First-principles data

r2SCAN shifted to the HSE06 gap run on NaTaSb2O8 in Cmmm finished: refractive index along the a axis at 589 nm = 2.11, index of refraction along b at a wavelength of 589 nm = 1.93, n (E ∥ c, λ = 589 nm) = 2.07
r2SCAN+rVV10 shifted to the HSE06 gap run on Na2EuMgSb2 in Pmc21 finished: refractive index along the a axis at 589 nm = 2.78, index of refraction along b at a wavelength of 589 nm = 3.02, n (E ∥ c, λ = 589 nm) = 2.88
r2SCAN+U shifted to the HSE06 gap run on CaTiF₅ in P2₁/c finished: refractive index at 589 nm at 8° to the c axis = 1.47, n(589 nm) nearly ⊥ bc = 1.48, index of refraction along b at a wavelength of 589 nm = 1.48
r2SCAN+U shifted to the HSE06 gap run on K2Mn(SeO3)2 in R-3m finished: index of refraction at 589 nm for light polarized perpendicular to the c-axis = 1.86, n (E ∥ c, λ = 589 nm) = 1.68
r2SCAN+rVV10 shifted to the HSE06 gap run on BaYAgTe₂S in Cmcm finished: refractive index along the a axis at 589 nm = 3.28, index of refraction along b at a wavelength of 589 nm = 3.04, n (E ∥ c, λ = 589 nm) = 2.93
r2SCAN shifted to the HSE06 gap + SOC run on Tl2PbI4 in C2/m finished: 589 nm refractive index along an indicatrix axis inclined at 15° to a = 2.96, index of refraction along b at a wavelength of 589 nm = 3.10, refractive index at 589 nm at 17° to the c axis = 3.15
r2SCAN shifted to the HSE06 gap run on KBa₃RuO₆ in R-3c finished: index of refraction at 589 nm for light polarized perpendicular to the c-axis = 2.23, n (E ∥ c, λ = 589 nm) = 2.18
r2SCAN+rVV10 shifted to the HSE06 gap run on K2GeI2Cl2 in I4/mmm finished: index of refraction at 589 nm for light polarized perpendicular to the c-axis = 2.72, n (E ∥ c, λ = 589 nm) = 2.32